DFT results

compound; space group; system; method; remark; result; observed
ferroelectric orthorhombic HfO2; -; under uniaxial strain of -0.5% in the [100] direction; PET-OMAD-S (machine-learned potential); -; "mean phonon thermal conductivity κ_ph at a temperature of 300 K 11.25 W/mK; isotropic average of the lattice thermal conductivity tensor at 300 K in the absence of isotopic disorder 11.29 W/mK"; unstrained HfO2 (phase not stated): thermal conductivity = 1.73 W/(m K) (ceramic, density 9.0 g/cm3)
In1 Mg8 Zn2; C2/m, monoclinic; -; DFT-r2SCAN; -; "reflectivity at 450 nm 84 %; reflectivity at 550 nm 83 %; reflectivity at 633 nm 83 %; reflectivity at 650 nm 83 %"; -
Ca1 Ni2 O4; C2/c, monoclinic; -; r²SCAN+U; -; "shear modulus 35.8 GPa; E-modulus 97.4 GPa; Poisson ratio 0.36; ρ 4.74 g/cc; bulk modulus B 84.1 GPa; A_U 5.7"; -
amorphous WO3; -; Cl on O's site, mean over sites, Fermi level at the valence band's top, against Cl2 molecules and O2 molecules; DFT-r2SCAN; "the same calculation in HSE06 failed its lab check; a learned potential made the glass"; "defect formation enthalpy in charge state +1 -0.17 eV; defect formation enthalpy in charge state 0 2.34 eV; defect formation enthalpy in charge state -1 5.05 eV"; -
Ba4 O8 Rh1 Sb1; Cmmm, orthorhombic; -; r²SCAN + SOC; The undoped crystal's own electrons and holes change the coefficient by 10 μV/K or more up to 10¹⁹ per cm³ at 600 K and up to 10²⁰ at 900 K, and the second set's often at heavier doping and lower temperature too. Those values, of which some even have their sign reversed, hang on the gap, and on giving electrons and holes the same relaxation time. r2SCAN usually makes a gap too narrow. HSE06 gives these bands a gap of 1.84 eV; "S_undoped(300 K) with DOS scattering -757 μV/K; S_undoped(600 K) with DOS scattering -492 μV/K; S_undoped(900 K) with DOS scattering -364 μV/K"; -
Ag2 Ga2 S1 Se3; C2, monoclinic; -; AMSET without the carriers' screening of phonons (r²SCAN's bands fitted to HSE06's, with spin-orbit coupling); -; "ratio of POP to total scattering rate for holes in the pristine crystal at T = 600 K 92 %; ratio of the maximum p-type power factor along the best axis to the worst-axis power factor at the same carrier concentration (AMSET, 600 K) 1.4; maximum p-type power factor along the best axis at 600 K from AMSET 8.2 μW/(cm K²); AMSET-predicted p-type electrical conductivity at a carrier density of 10¹⁹ cm⁻³ and T = 600 K 15 S/cm; μ_p from AMSET at 600 K and 10¹⁹ holes/cm³ 9 cm²/Vs"; -
Hg1 S4 Sb2; C2/m, monoclinic; -; r²SCAN+rVV10; -; "mean Bader basin volume V_Bader of Hg 24.0 Å³; mean Bader basin volume V_Bader of Sb 22.1 Å³; mean Bader basin volume V_Bader of S 26.6 Å³"; -
Ni4 Rh1; I4/mmm, tetragonal; -; r²SCAN+rVV10; -; atomic volume 11 Å^3/atom; -
Ba1 S4 Sn1 Sr2; Imma, orthorhombic; -; r²SCAN+rVV10; -; "EFG V_zz (Ba) 1.65 ×10²¹ V/m²; asymmetry parameter η of the Ba EFG tensor 0.91; abs(C_Q) for Ba 9.44 MHz; highest nuclear quadrupole resonance frequency of barium 5.33 MHz; EFG V_zz (Sn) -0.70 ×10²¹ V/m²; asymmetry parameter η of the Sn EFG tensor 0.09"; -
Bi2 Fe1 O6 Sn1; P2_1/c, monoclinic; -; r²SCAN+U; -; "Neel temperature 10 K; magnetic transition temperature from mean-field theory (MFT) 14 K; Curie-Weiss temperature θ_CW -18 K; magnon band width 2.2 meV; spin-wave velocity v_sw (maximum) 1.3 km/s; lowest spin-wave speed c_min 0.70 km/s"; -
Co6 Lu5 Ni5; R-3m, rhombohedral; -; DFT-r2SCAN; -; atomic volume 14 Å^3/atom; -
Bi6 Mg26 O43 Th4; P-1, triclinic; -; r²SCAN+U; -; atomic volume 12 Å^3/atom; -
Ag5 Co2 F12; C2/m, monoclinic; -; r²SCAN+U; -; "convex hull distance ΔE_hull 21 meV atom⁻¹; ρ 5.44 g/cc"; -
pyrite-type PtN2; -; hole carriers; r²SCAN + SOC; -; "largest ratio of power factor to scattering time at 300 K 26 ×10¹⁰ W/(m K² s); largest ratio of power factor to scattering time at 600 K 83 ×10¹⁰ W/(m K² s); largest ratio of power factor to scattering time at 900 K 150 ×10¹⁰ W/(m K² s)"; -
Sc1 Te1; P6_3/mmc, hexagonal; under biaxial strain of +0.8% in the (0001) plane; DFT-HSE06; -; lowest zone-center optical phonon frequency (negative if imaginary) 75.45 cm^-1; -
Fe2 Mn6 Pd1; C2/m, monoclinic; -; DFT-r2SCAN; "not the ground state; doubtful"; "DOS within ~0.4 eV of E_F 0.800 states/eV per atom; DOS spin polarization near E_F 17.53 %; largest local magnetic moment (spin contribution) 3.911 Bohr magnetons"; -